{"compound": "TaVC2", "space_group": "P-6m2", "method": "PET-OMAD-S (machine-learned potential)", "unit-cell volume (4 atoms) [Å³]": 39.24}
{"compound": "O2SSnTi", "space_group": "No. 123", "method": "SevenNet-0 (machine-learned potential)", "unit-cell volume [Å³]": 74.86, "number of atoms in the cell": 5, "volume per atom [Å³]": 14.97}
{"compound": "GeMoSi", "space_group": "No. 62", "method": "PET-MAD-S 1.6 (machine-learned potential)", "unit-cell volume [Å³]": 177.9, "number of atoms in the cell": 12}
{"compound": "Mn2Rh3Sb", "space_group": "No. 164", "method": "GGA-PBEsol", "unit-cell volume [Å³]": 87.45, "number of formula units Z": 1, "volume per atom [Å³]": 14.57}
{"compound": "AsGa", "method": "r²SCANh", "unit-cell volume (Z = 4) [Å³]": 180.4}
{"compound": "Ni3Si6U2", "space_group": "No. 65", "method": "r²SCAN", "unit-cell volume (22 atoms) [Å³]": 337.7}
{"compound": "Hf3NiRu2", "space_group": "No. 123", "method": "PET-OMat-S (machine-learned potential)", "unit-cell volume (6 atoms) [Å³]": 100.4}
{"compound": "CaN4Sr", "space_group": "No. 5", "method": "HSE", "unit-cell volume [Å³]": 170.4, "number of formula units Z": 2}
{"compound": "CS2", "space_group": "No. 64", "method": "r²SCAN+D3(BJ)", "unit-cell volume [Å³]": 308.9, "number of formula units Z": 4, "volume per atom [Å³]": 25.74}
{"compound": "B6O18Pb8Zn", "space_group": "No. 148", "method": "r²SCAN", "unit-cell volume (hexagonal axes, Z = 3) [Å³]": 1453}
{"compound": "CsOs2O6", "space_group": "Fd-3m", "method": "GGA-PBEsol", "unit-cell volume [Å³]": 1041, "number of atoms in the cell": 72}
{"compound": "Hf3SSe9Sn2", "space_group": "No. 156", "method": "rVV10", "unit-cell volume (Z = 1) [Å³]": 391.5}
{"compound": "AlAs3Ca3", "space_group": "No. 62", "method": "r²SCAN+rVV10", "unit-cell volume (28 atoms) [Å³]": 679.8}
{"compound": "O6RuSr2Zr", "space_group": "No. 123", "method": "MACE-MPA-0 (machine-learned potential)", "unit-cell volume [Å³]": 137.2, "number of atoms in the cell": 10}
{"compound": "MgScHf", "space_group": "I4mm", "method": "MS0", "unit-cell volume [Å³]": 137.4, "number of formula units Z": 2}
{"compound": "α-Ti", "method": "r²SCAN", "unit-cell volume (2 atoms) [Å³]": 34.60}